At the r2SCAN level, ThP2O7 (space group P21) shows an electron self-trapping energy of 1.24 eV, a depth of the self-trapped electron's level of 2.51 eV and a depth of the level of an electron self-trapped on Th of 2.51 eV.